When orthorhombic RuIBr2 (Amm2) is calculated with r²SCAN+rVV10, the energy above hull is 6 meV/atom, the cohesive energy is 3.09 eV/atom, the states at Fermi level is 0.34 per eV per atom, the unenhanced Sommerfeld coefficient is 3.20 mJ/(mol K²), the density is 5.53 g/cm³ and the formation energy with spin-orbit coupling is -0.312 eV/atom.
When BaPbHfNbO6 (I-4m2) is calculated with PBEsol+DMFT, the electronic heat capacity coefficient γ is 13.91 mJ/(mol K²).
We ran r2SCAN on trigonal AcPdPtO6 (P-31c) and found that its energy above hull is 76 meV/atom, its cohesive energy is 4.80 eV/atom, its states at Fermi level is 0.56 per eV per atom, its unenhanced Sommerfeld coefficient is 11.88 mJ/(mol K²), its density is 8.15 g/cm³ and its formation energy with spin-orbit coupling is -1.449 eV/atom.
When Ba2AgAuP2 (P-6m2) is calculated with r²SCAN+rVV10, the energy above hull is 1 meV/atom, the cohesive energy is 4.05 eV/atom, the states at Fermi level is 0.018 per eV per atom, the unenhanced Sommerfeld coefficient is 0.24 mJ/(mol K²), the density is 6.95 g/cm³ and the formation energy with spin-orbit coupling is -0.967 eV/atom.
When tetragonal InAlPBi (P-4m2) is calculated with r2SCAN, the lowest optical phonon at the zone centre (negative if imaginary) is 32.82 cm⁻¹, the mean linear thermal expansion coefficient at 300 K is 5.375 10⁻⁶/K, the mean Grüneisen parameter at 300 K is 0.666, the heat capacity at constant pressure at 300 K is 92.20 J/(mol K) and the entropy at 298.15 K is 140.96 J/(mol K).
When hcp Fe (P63/mmc) (uniaxial strain ε = +2% along [1-100]) is calculated with PBEsol+DMFT, the electronic heat capacity coefficient γ is 4.386 mJ/(mol K²). Experimentally, unstrained Fe (phase not stated) has a Sommerfeld coefficient of 5 mJ/(mol K²) (1 to 20 K).
When rhombohedral Ta2Co3Zn2 (R-3m) is calculated with r2SCAN, the energy above hull is 123 meV/atom, the cohesive energy is 4.80 eV/atom, the states at Fermi level is 0.36 per eV per atom, the unenhanced Sommerfeld coefficient is 5.88 mJ/(mol K²), the density is 11.39 g/cm³ and the formation energy with spin-orbit coupling is -0.089 eV/atom.
We ran r²SCAN+rVV10 on amorphous Si0.7B0.3O0.868N0.655 (remark: a learned potential made the glass) and found that its vibrational entropy at 300 K is 1.36 k_B per atom and its zero-point energy is 116 meV/atom.